First-principles data

At the DFT-r2SCAN level, LiB2O3 in P-1 shows a conventional cell volume of 118.8 Å³ and a number of atoms in the cell of 12. At the DFT-PBEsol level, WIrO4 in P21/c shows a conventional cell volume (12 atoms) of 133.0 Å³. At the DFT-r2SCAN level, PbGaO(BO3) in Pnma shows a conventional cell volume of 344.1 Å³ and a number of atoms in the cell of 28. At the MACE-MPA-0 (machine-learned potential) level, BaSc2ZrO6 in P21/c shows a conventional cell volume of 316.1 Å³ and a number of formula units Z of 2. At the DFT-r2SCAN level, Na4Pa3TaN8 in R-3m shows a conventional cell volume (hexagonal axes) of 700.3 Å³ and a number of formula units Z of 3. According to SevenNet-l3i5+D3(BJ) (machine-learned potential), dehydroxylated pyrophyllite (Al2Si4O11) in P-1 has a conventional cell volume (Z = 1) of 223.0 Å³. According to PET-OMAD-S (machine-learned potential), Y2ZnGeN4 in I-4 has a conventional cell volume (Z = 2) of 229.1 Å³. At the DFT-r2SCAN level, CdHg3Te4 in Amm2 shows a conventional cell volume of 568.0 Å³ and a number of formula units Z of 2. At the HSE06+D3 level, Rb2Ag2TeS in Pmma shows a conventional cell volume of 326.4 Å³ and a number of formula units Z of 2. According to MS2, HoPt3 in Pm-3m has a conventional cell volume (4 atoms) of 65.84 Å³ and a volume per atom of 16.46 Å³. At the SevenNet-0 (machine-learned potential) level, KAg2AsO4 in I-42m shows a conventional cell volume (Z = 2) of 260.1 Å³. At the DFT-PBE level, Cu2GePAs in P4mm shows a conventional cell volume (Z = 1) of 90.30 Å³. According to rev-vdW-DF2, W has a conventional cell volume of 31.82 Å³ and a number of atoms in the cell of 2. At the PBE+D3(BJ) level, Ga2B2N3P in Pmm2 shows a conventional cell volume of 88.33 Å³, a number of atoms in the cell of 8 and a volume per atom of 11.04 Å³. According to PBE+D3(BJ), TiMoS2Se2 in P3m1 has a conventional cell volume (6 atoms) of 113.9 Å³. According to DFT-PBE, PdCoO2 delafossite has a conventional cell volume (hexagonal axes) of 126.4 Å³ and a number of atoms in the cell of 12.